When mercury(II) sulfide [P6₃mc, no. 186] is calculated with DFT (PBEsol), the bulk modulus is 60 GPa. When HgS (cinnabar, P3121) is measured, the bulk modulus is 19.4 GPa (diamond-anvil powder XRD).